DFT results

Within r²SCAN+rVV10 with HSE06 band edges, antifluorite Rh$_2$P(100)/cubic NaCl(100) (remark: this method failed a lab check: a barrier's change between two metals on one substrate) is found to have an electron barrier of 1.61 eV and a hole barrier of 5.07 eV.

Within HSE06 with spin–orbit coupling, holes in Sr2Cu2ZnO2S2 [I4/mmm] is found to have a highest power factor over relaxation time (with a coefficient of at least 100 microvolt per K, 300 K) of 7.9 ×10¹⁰ W/(m K² s).

Within r²SCAN+rVV10, Ba5SnBi2 [Pnma] is found to have a mean electron mass of 0.75 electron masses.

Bi$_3$VO$_7$ [P-1] was studied in r2SCAN, where its elastic constant (C24) equals 8.4 GPa, its elastic constant (C25) equals -0.9 GPa, its elastic constant (C26) equals -3.1 GPa, its elastic constant (C34) equals 4.9 GPa, its elastic constant (C35) equals -5.6 GPa and its elastic constant (C36) equals -2.9 GPa.

shandite-type Pd$_3$Pb$_2$Se$_2$ was studied in r2SCAN, where its shear modulus equals 19.4 GPa, its Young's modulus equals 53.0 GPa, its Poisson ratio equals 0.36, its density equals 9.73 g/cm³, its hydrostatic bulk modulus equals 62.9 GPa and its universal anisotropy index equals 0.83. Experiment gives Pd3Pb2Se2 (phase not stated) a density of 9.89 g/cm³ (directly measured, not X-ray).

Within TM, dhcp copper is found to have a density of states within about 0.2 eV of the Fermi level of 0.314 states/eV per atom and a mean Fermi velocity of 10.15 10⁵ m/s.

C$_{11}$H$_{11}$NO$_2$ [P2$_1$/m] was studied in r²SCAN+rVV10, where its volume equals 8.9 Å³ per atom.

Within PBEsol, Mg$_3$PCl$_3$ [Pm] is found to have a lowest optical phonon at the zone centre (negative if imaginary) of 59.30 cm⁻¹, a mean electronic relative permittivity of 3.431 and a long-wavelength refractive index (mean over directions) of 1.852.

Within r2SCAN, Ti$_2$IrPd$_2$PtAl$_2$ [P-4m2] is found to have an absorption of a small sphere in water (400 to 700 nm) of 14 μm²/μm³ and an absorption of a small sphere in water (700 to 1350 nm) of 7.2 μm²/μm³.

K$_4$SnO$_3$ [Pbca] was studied in r2SCAN, where its mean electron mass equals 1.20 electron masses.

Within r2SCAN, Nb2CoAs [P21/m] is found to have a log moment slope with log volume of 3.64 and a hydrostatic bulk modulus of 189 GPa.

Within HSE06, Zn2SnAs3 [Cm] (Cm order) is found to have a calculated band gap of 0.00 eV.